- InSe2Y in R-3m: r2SCAN+rVV10 volume of the unit cell (hexagonal axes, Z = 3) 336.2 Å³
- CCdN2 in R-3m: DFT (PBEsol) volume of the conventional unit cell (hexagonal axes, Z = 3) 157.3 Å³
- CdCo3N in Pm-3m: PET-OMat-S (machine-learned potential) unit-cell volume 57.12 Å³, number of atoms in the cell 5
- tetragonal As2BaZn2: r2SCANh conventional cell volume (10 atoms) 230.6 Å³
- L12 AuCu3 in Pm-3m: DFT (PBEsol) conventional cell volume 51.13 Å³, number of formula units Z 1
- AuSn3Sr in I4mm: DFT (r2SCAN) volume of the unit cell 277.9 Å³, number of atoms in the cell 10, volume per atom 27.79 Å³
- AgCu3 in Cmmm: TM volume of the unit cell (Z = 2) 102.0 Å³
- Al6Ge2Pd in P-62m: PET-OMAD-S (machine-learned potential) unit cell volume (Z = 1) 150.1 Å³